With a learned potential, quasi-harmonic to first order, at constant pressure, on a structure that the potential relaxed and DFT didn't, we obtain for the Cu-Hg-Cd-In compound Cu₂HgCdIn₂ (Pmma) a constant-pressure heat capacity at 300 K from a machine-learning potential of 151.2 J/(mol K).
With a learned potential, harmonic, at constant volume, on a structure that the potential relaxed and DFT didn't, we obtain for Ta3Co3Sb4 (I-43d) (element: Sb) a MLIP harmonic CV(298 K) of 235 J/(mol K).
Calculations on the Y-Au-Sn compound Y₂Au₂Sn (P4₂/mnm) with PBEsol, harmonic, at constant volume yield a PBEsol harmonic phonon heat capacity CV at 298 K of 121.5 J/(mol K).
Calculations on the Ag-Cd compound AgCd (Pm3̄m) with GGA-PBEsol yield an orientation-averaged linear thermal expansion coefficient αL(300 K) of 21.84 ppm/K, a thermodynamic Grüneisen parameter γth at 300 K of 2.858, a molar heat capacity at constant pressure and 300 K of 51.94 J/(mol K) and a third-law entropy at 298.15 K of 94.08 J/(mol K). Experimentally, it has a linear thermal expansion coefficient of 20 10⁻⁶/K (cubic, 298 K) and a standard entropy of 98.3 J/(mol K) (298 K).